First-principles data

Q: What does DFT (LDA) give for anatase titania?
A: The cell volume V (Z = 4) is 132.3 Å³.

Task: estimate the GFN1-xTB (tight binding) result for 1T-niobium diselenide.
Answer: cell volume V 51.87 Å³ and number of atoms in the cell 3

Q: What does DFT (LDA) give for SbInO3 (Cm)?
A: The cell volume V is 152.1 Å³ and the number of atoms in the cell is 10.

Q: What does r²SCAN+SOC give for rhodium aluminide (P2/m)?
A: The cell volume V (Z = 3) is 82.58 Å³.

Task: estimate the DFT-PBEsol result for CaYSe₂ (P4/mmm).
Answer: cell volume V (4 atoms) 95.13 Å³ and volume per atom 23.78 Å³

Q: What does DFT-HSE06 give for Mn3Si (Fm-3m)?
A: The cell volume V is 236.6 Å³, the number of atoms in the cell is 16 and the volume per atom is 14.79 Å³.

Q: What does RPBE give for WSiC₂ (R3m)?
A: The cell volume V (hexagonal axes, Z = 3) is 143.2 Å³ and the volume per atom is 11.93 Å³.

Q: What does DFT-r2SCAN give for YPdB₄ (I4/mmm)?
A: The cell volume V is 528.0 Å³ and the number of atoms in the cell is 48.

Q: What does DFT-PBEsol give for TiNb₂Si₆ (C222)?
A: The cell volume V is 255.6 Å³, the number of formula units Z is 2 and the volume per atom is 14.20 Å³.

Task: estimate the r²SCAN+rVV10 result for ordered Rb₀.₇₅Li₀.₂₅BeAs (P2₁/m).
Answer: cell volume V (24 atoms) 600.5 Å³ and volume per atom 25.02 Å³

Task: estimate the DFT-r2SCAN result for Co₄Be₃B (Im3̄m).
Answer: cell volume V 129.9 Å³, number of atoms in the cell 16 and volume per atom 8.120 Å³

Task: estimate the DFT-r2SCAN result for MnPdGe (Pnma).
Answer: cell volume V 184.3 Å³ and number of formula units Z 4

Q: What does DFT-r2SCAN give for aluminium fluoride (I4/mcm)?
A: The cell volume V (Z = 4) is 181.4 Å³.

Q: What does DFT-PBEsol give for Sr₂HfTiO₆ (P4/mcc)?
A: The cell volume V is 252.8 Å³ and the number of formula units Z is 2.

Q: What does MS2 give for ordered Sn₀.₇₅Si₀.₂₅ (P4̄m2)?
A: The cell volume V (4 atoms) is 123.0 Å³.

Task: estimate the RPBE result for titanium mononitride (P6₃/mmc).
Answer: cell volume V 39.20 Å³, number of formula units Z 2 and volume per atom 9.800 Å³